Computed values

With r2SCAN+U+rVV10 shifted to the HSE06 gap, we obtain for TlMo2O2Cl7 [Pmmn, orthorhombic] a refractive index at 589 nm (along a) of 2.18, a refractive index at 589 nm (along b) of 2.14 and a refractive index at 589 nm (along c) of 2.26.

With r2SCAN meta-GGA, we obtain for intermetallic Ba2Ca6Ir [Fm-3m, cubic] a permittivity at 633 nm (ε1) of -3.3 and a permittivity at 633 nm (ε2) of 8.6.